DFT results

- t-NbLaO$_{4}$: DFT-r2SCAN unit-cell volume 339.6 Å³, number of formula units Z 4
- Ti$_{3}$TaSi$_{4}$ (space group Pmmm, No. 47): PET-MAD-S 1.6 (machine-learned potential) unit cell volume 118.1 Å³, number of formula units Z 1
- InAlPt$_{5}$Pd (space group Immm, No. 71): DFT-HSE06 unit cell volume 245.2 Å³, number of formula units Z 2
- Ga$_{2}$Tl$_{2}$SeTe$_{3}$ (space group Cmcm, No. 63): MACE-MPA-0 (machine-learned potential) cell volume 1016 Å³, number of formula units Z 4
- Sb$_{2}$O$_{5}$ (space group P2$_{1}$/c, No. 14): DFT-HSE06 volume of the unit cell (28 atoms) 345.8 Å³
- In$_{3}$Sc$_{4}$Te (space group Cmmm, No. 65): DFT-r2SCAN volume of the unit cell (Z = 2) 404.3 Å³
- LaAgZnGa2 (space group I-4m2): HSEsol cell volume (10 atoms) 198.8 Å³
- SnSi$_{7}$ (space group Pmm2, No. 25): GFN1-xTB (tight binding) cell volume V 183.6 Å³, number of formula units Z 1
- Rb$_{4}$OCl$_{2}$ (space group I4/mmm, No. 139): SevenNet-l3i5 (machine-learned potential) unit cell volume (14 atoms) 498.6 Å³
- ScHf$_{2}$Mg$_{2}$ (space group I4/mmm, No. 139): DFT (LDA) unit cell volume (10 atoms) 207.1 Å³
- PdTi (space group P4/nmm, No. 129): PBEsol+SOC unit cell volume 61.24 Å³, number of formula units Z 2
- CoRe$_{3}$B$_{3}$ (space group Cmcm, No. 63): DFT-r2SCAN cell volume V 276.1 Å³, number of atoms in the cell 28
- As$_{3}$Te$_{2}$ (space group R-3m, No. 166): vdW-DF3-opt2 conventional cell volume (hexagonal axes) 380.2 Å³, number of formula units Z 3
- AlPtHf (space group P-62m, No. 189): DFT-r2SCAN cell volume V 155.9 Å³, number of atoms in the cell 9, volume per atom 17.32 Å³
- antifluorite Li$_{2}$S (space group Fm-3m, No. 225): DFT-r2SCAN unit-cell volume 184.3 Å³, number of formula units Z 4, volume per atom 15.36 Å³
- SnCe$_{3}$Na$_{3}$S$_{8}$ (space group R-3m, No. 166): r²SCAN+rVV10 volume of the unit cell (hexagonal axes) 1128 Å³, number of formula units Z 3, volume per atom 25.06 Å³
- omeiite (OsAs2) (space group Pnnm): DFT-r2SCAN cell volume 102.4 Å³, number of atoms in the cell 6
- Sn$_{2}$Ni$_{2}$La (space group P2$_{1}$/m, No. 11): DFT-r2SCAN conventional cell volume 203.0 Å³, number of formula units Z 2
- CdSiP$_{2}$ (space group I-42d, No. 122): DFT-HSE06 volume of the conventional unit cell 339.8 Å³, number of atoms in the cell 16, volume per atom 21.24 Å³
- InLi$_{2}$Sb (space group Fm-3m, No. 225): r²SCAN+rVV10 unit cell volume (16 atoms) 330.6 Å³
- CoRuBe2 (space group Fm-3m): DFT-r2SCAN conventional cell volume 157.8 Å³, number of formula units Z 4
- Pd7Pb (space group I4/mmm): GFN1-xTB (tight binding) volume of the conventional unit cell (16 atoms) 261.7 Å³
- W$_{6}$Ta (space group Fmmm, No. 69): DFT-PBEsol conventional cell volume (28 atoms) 445.5 Å³, volume per atom 15.91 Å³
- BaAs$_{2}$N (space group C2/m, No. 12): DFT-r2SCAN volume of the conventional unit cell (16 atoms) 373.1 Å³
- CaFr$_{4}$P$_{2}$ (space group R-3m, No. 166): DFT-r2SCAN unit cell volume (hexagonal axes, Z = 3) 1124 Å³
- ZnCd$_{16}$Hg$_{15}$O$_{32}$ (space group C2/m, No. 12): r²SCANh unit-cell volume 2020 Å³, number of formula units Z 2
- SnZr$_{2}$S$_{5}$Te (space group P1, No. 1): DFT (LDA) unit cell volume 210.1 Å³, number of formula units Z 1
- Cr$_{2}$Co$_{2}$O$_{7}$ (space group Fdd2, No. 43): PBE+U conventional cell volume (Z = 8) 1150 Å³
- ceria (CeO$_{2}$) (space group Fm-3m, No. 225): DFT-PBE cell volume V (12 atoms) 163.8 Å³
- Rb3Au2Br (space group I4/mmm): DFT-r2SCAN volume of the unit cell (12 atoms) 507.2 Å³
- IrCaSi (space group P2$_{1}$3, No. 198): DFT-r2SCAN volume of the unit cell 252.7 Å³, number of atoms in the cell 12, volume per atom 21.06 Å³
- Zr4Pd7Ga6 (space group Im-3m): DFT-r2SCAN cell volume 564.7 Å³, number of atoms in the cell 34